Calculated properties

DFT (r2SCAN) predicts that HfTa2Ga4 [I4/mmm] has an ε″ (interband, 3 eV) of 20 and an ε″ (interband, 5 eV) of 13.
DFT (r2SCAN) predicts that In₂SnSiP₄ [Fmm2] has a minimum silicon–phosphorus bond distance d_min of 2.23 Å, a minimum indium–phosphorus bond distance d_min of 2.55 Å and a minimum tin–phosphorus bond distance d_min of 2.70 Å.